According to r2SCAN meta-GGA, Co3Se4 (tricobalt tetraselenide) in C2/c has a volume of the unit cell of 472.4 Å³ and a number of atoms in the cell of 28.
At the r2SCAN meta-GGA level, Be2GaC in P-3m1 shows a unit-cell volume of 469.9 Å³, a number of formula units Z of 12 and a volume per atom of 9.790 Å³.
According to BLYP, HoFeO3 in Pnma has a unit cell volume (20 atoms) of 233.2 Å³.
According to CHGNet 0.3.0 (machine-learned potential), Li2CuSbS4 in Pc has a cell volume V (16 atoms) of 341.7 Å³.
At the PET-OMat-S (machine-learned potential) level, Li2SmNd in Fm-3m shows a unit cell volume (Z = 4) of 440.9 Å³ and a volume per atom of 27.55 Å³.
At the MS-B86bl level, Hf5ZrSe3 in R3 shows a volume of the conventional unit cell (hexagonal axes) of 565.2 Å³, a number of formula units Z of 3 and a volume per atom of 20.93 Å³.
According to HISS, Ta3NbRe2 in P4/mmm has a conventional cell volume of 99.96 Å³, a number of formula units Z of 1 and a volume per atom of 16.66 Å³.
According to DFT (PBEsol), Li14Mn2O9 in P-3 has a cell volume V of 230.5 Å³, a number of atoms in the cell of 25 and a volume per atom of 9.220 Å³.
According to SCAN+rVV10, ScTiHfN in P-3m1 has a unit cell volume (8 atoms) of 126.4 Å³ and a volume per atom of 15.80 Å³.
At the DFT (PBEsol) level, Sc6Bi3Te2S in C2/m shows a unit-cell volume of 573.6 Å³, a number of atoms in the cell of 24 and a volume per atom of 23.90 Å³.
According to r2SCAN+rVV10, Lu3InTe5 in Pm has a volume of the unit cell of 582.7 Å³ and a number of formula units Z of 2.
According to r2SCAN meta-GGA, Ba5Pt2Ag in I4/mcm has a unit cell volume (Z = 4) of 1178 Å³.
According to DFT (PBEsol), Zr2Co2Sn in Cmmm has a volume of the unit cell (Z = 2) of 170.1 Å³.
According to SevenNet-l3i5 (machine-learned potential), TiIrO4 in I41md has a unit-cell volume of 262.6 Å³ and a number of atoms in the cell of 24.
At the r2SCAN meta-GGA level, La2OS2 in Ibam shows a volume of the conventional unit cell of 452.0 Å³ and a number of formula units Z of 4.
According to r2SCAN meta-GGA, RuRh3Al4 in P4/mmm has a volume of the conventional unit cell (8 atoms) of 105.6 Å³ and a volume per atom of 13.20 Å³.
According to PET-OMat-S (machine-learned potential), BaCa5As6 in Amm2 has a cell volume V (Z = 2) of 685.9 Å³.
According to HSE06+D3, In2Se2BrI in Cm has a cell volume V (12 atoms) of 416.9 Å³.
According to DFT-LDA, Hf2Ir in I4/mcm has a unit cell volume of 226.0 Å³ and a number of atoms in the cell of 12.
According to DFT-LDA, alpha-zirconium in P63/mmc has a cell volume V (2 atoms) of 43.29 Å³.
At the r2SCAN meta-GGA level, CaCuN in P42/mmc shows a unit-cell volume of 91.49 Å³ and a number of atoms in the cell of 6.
At the r2SCAN meta-GGA level, Cs3Hg2F9 in P-3m1 shows a cell volume V of 284.3 Å³ and a number of atoms in the cell of 14.
At the HISS level, Ca2InO3F in P4/nmm shows a conventional cell volume (Z = 2) of 200.9 Å³ and a volume per atom of 14.35 Å³.
At the MACE-MPA-0 (machine-learned potential) level, Mo4Rh5Zn in P4/mmm shows a unit cell volume (10 atoms) of 146.2 Å³.
According to DFT (PBE), rocksalt strontium monoxide in Fm-3m has a volume of the conventional unit cell of 141.0 Å³, a number of formula units Z of 4 and a volume per atom of 17.63 Å³.
At the optPBE-vdW level, InTeI in P-1 shows a unit-cell volume (Z = 2) of 249.1 Å³.
According to r2SCAN meta-GGA, Sn7GeSe16 in R-3m has a cell volume V (hexagonal axes) of 1928 Å³, a number of formula units Z of 3 and a volume per atom of 26.78 Å³.
At the PET-OMat-S (machine-learned potential) level, K2Cs2SSe in P4mm shows a conventional cell volume of 250.1 Å³ and a number of formula units Z of 1.
According to r2SCAN meta-GGA, Sn9Si2C in P3m1 has a conventional cell volume of 350.4 Å³, a number of formula units Z of 1 and a volume per atom of 29.20 Å³.
According to r2SCAN meta-GGA, Ti6V2Mo in P-1 has a unit-cell volume of 147.0 Å³ and a number of formula units Z of 1.
At the r2SCAN+U level, Ba2NdMoO6 in P-1 shows a cell volume (Z = 1) of 156.7 Å³.
According to r2SCAN meta-GGA, MnPd2Pt2Zn3 in Pmmm has a unit-cell volume (Z = 1) of 114.1 Å³.